Q: What does r2SCAN give for RhCuZn$_{2}$ in Fm$\bar{3}$m?
A: The mean atomic volume is 12.9 Å3/atom.